DFT results

Compound & Space group & Functional & Polycrystalline shear wave velocity [km s⁻¹] & Debye temperature (elastic) [K] \\
\hline
AlIn3AsSb3 & No. 8 & PBEsol & 2.081 & 218.9 \\
Ga5PNAs2Sb & Cm & PET-OMAD-S (machine-learned potential) & 2.716 & 329.8 \\
MgCdTe2 & Amm2 & r²SCAN & 1.459 & 148.4 \\
Ga4BAs3Sb2 & No. 8 & PBEsol & 2.844 & 331.6 \\
K2S5 & No. 12 & LDA & 2.557 & 300.1 \\